Experimentally, AlCuO2 (R-3m) has a thermal conductivity of 3.5 W/(m K) (delafossite, 298 K) and a thermal conductivity of 3.5 W/(m K) (delafossite, 298 K, bulk material). At the DFT-PBEsol level, 3R-AlCuO$_2$ shows a lowest zone-center optical phonon frequency (negative if imaginary) of 153.7 1/cm, a lattice thermal conductivity at room temperature, averaged over x, y and z of 60.30 W/m·K, a κ$_{ph}$(300 K) perpendicular to the c axis of 54.50 W/m·K, a c-axis phonon thermal conductivity κ$_{ph}$ at room temperature of 71.91 W/m·K and an average lattice thermal conductivity of the isotopically pure crystal at room temperature of 61.18 W/m·K. At the DFT-r2SCAN level, MoRuCo$_2$ intermetallic (space group P4/mmm) shows a lowest zone-center optical phonon frequency (negative if imaginary) of 148.7 1/cm.